* Se1 Ta2 [P4/nmm, no. 129], Ta 4f XPS peak, reference: tantalum, in space group 229: r²SCAN electron binding energy with the Fermi level taken as zero 22.66 eV, BE shift 1.06 eV, core-level binding energy shift due to initial-state effects 1.04 eV, screening contribution to the core-level shift 0.01 eV
* SrSi2 [P4332], Sr 3d core level, reference: strontium, in space group 225: r²SCAN electron binding energy with the Fermi level taken as zero 133.68 eV, BE shift -0.52 eV, core-level binding energy shift due to initial-state effects -0.80 eV, screening contribution to the core-level shift 0.27 eV
* Al1 Au2 La6 [Immm, no. 71], Al 2p XPS peak, reference: aluminium, in space group 225: r²SCAN electron binding energy with the Fermi level taken as zero 71.76 eV, BE shift -0.94 eV, core-level binding energy shift due to initial-state effects -0.78 eV, screening contribution to the core-level shift -0.16 eV
* As1 Ta1 [I4$_1$md, no. 109], Ta 4f7/2 XPS peak: HSE (remark: The crystal has few states at the Fermi level, so the lifted electron may raise that level in the supercell, and the energy with it. In r2SCAN such crystals' lines lay up to 0.8 eV above those with the electron taken out) electron binding energy with the Fermi level taken as zero 23.02 eV
* C1 Ga2 Mo2 [P6$_3$/mmc, no. 194], Ga 2p XPS peak, reference: gallium, in space group 64: r²SCAN electron binding energy with the Fermi level taken as zero 1116.15 eV, BE shift -0.25 eV, core-level binding energy shift due to initial-state effects -0.38 eV, screening contribution to the core-level shift 0.13 eV